* hexagonal La2O3, free holes: HSE06+SOC S (600 K, doping 1e+18 cm⁻³) 840 uV/K, S (600 K, doping 1e+19 cm⁻³) 642 uV/K, S (600 K, doping 1e+20 cm⁻³) 443 uV/K, S (600 K, doping 1e+21 cm⁻³) 247 uV/K
* Ca5MgSe6 (C2/m), holes: HSE06+SOC S (600 K, doping 1e+18 cm⁻³) 577 uV/K, S (600 K, doping 1e+19 cm⁻³) 380 uV/K, S (600 K, doping 1e+20 cm⁻³) 192 uV/K, S (600 K, doping 1e+21 cm⁻³) 67 uV/K